Calculated properties

Calculations on Rb₂KPdCl₅F (Cm, No. 8) with PET-MAD-S 1.6 (machine-learned potential) yield a unit-cell volume of 545.8 Å³ and a number of formula units Z of 2.
With r2SCAN+D4, we obtain for WMo₃Te₆Se₂ (P6̄m2, No. 187) a cell volume (12 atoms) of 294.0 Å³.
With r2SCAN+rVV10, we obtain for MgPbO₂ (P4mm, No. 99) a volume of the unit cell (Z = 1) of 68.68 Å³ and a volume per atom of 17.17 Å³.
Calculations on B₄N₃As (Cm, No. 8) with PET-OMat-S (machine-learned potential) yield a cell volume V of 123.4 Å³ and a number of formula units Z of 2.